Q: What does r2SCAN+U give for monoclinic Mg$_2$NiO$_3$ (magnesium nickel oxide) (C2/m, #12)?
A: The mean Bader charge (Mg) is 1.75 e, the mean Bader charge (Ni) is 1.26 e and the mean Bader charge (O) is -1.59 e.

Q: What does DFT-r2SCAN give for tetragonal Th$_2$Cu$_4$GaSi$_3$ (thorium copper gallium silicide) (P$\bar{4}$m2, #115)?
A: The mean Bader charge (Th) is 1.79 e, the mean Bader charge (Cu) is -0.48 e, the mean Bader charge (Ga) is -0.11 e and the mean Bader charge (Si) is -0.52 e.

Q: What does DFT-r2SCAN give for orthorhombic Ti$_3$Ir$_2$CuGaAl$_2$ (Amm2, #38)?
A: The mean Bader charge (Ti) is 1.44 e, the mean Bader charge (Ir) is -2.57 e, the mean Bader charge (Cu) is -2.01 e, the mean Bader charge (Ga) is -0.15 e and the mean Bader charge (Al) is 1.48 e.

Q: What does DFT-r2SCAN give for orthorhombic intermetallic La$_5$Pt$_4$Au (Immm, #71)?
A: The mean Bader charge (La) is 1.56 e, the mean Bader charge (Pt) is -1.62 e and the mean Bader charge (Au) is -1.33 e.

Q: What does DFT-r2SCAN give for Sr3Mg11 (Immm)?
A: The mean Bader charge (Sr) is 1.25 e and the mean Bader charge (Mg) is -0.34 e.

Q: What does DFT-r2SCAN give for Ba5Pd6 (Cmmm)?
A: The mean Bader charge (Ba) is 1.17 e and the mean Bader charge (Pd) is -0.98 e.

Task: estimate the DFT-r2SCAN result for triclinic intermetallic Pt$_2$Cu$_3$Zn$_6$ (P1, #1).
Answer: mean Bader charge (Pt) -0.92 e, mean Bader charge (Cu) 0.00 e and mean Bader charge (Zn) 0.31 e

Q: What does DFT-r2SCAN give for InNbF6 (R-3m)?
A: The mean Bader charge (In) is 1.01 e, the mean Bader charge (Nb) is 3.15 e and the mean Bader charge (F) is -0.69 e.